Calculated properties

## Co3VSe2S2 in Cmm2
r²SCAN results
electron mass (along b): 2.1 m_e
electron mass (along a): 2.8 m_e
electron mass (along c): 6.7 m_e

## C14H17BrN2 in P21
r2SCAN+rVV10 results
hole mass (along b): 2.4 m_e
hole mass (along a): 32 m_e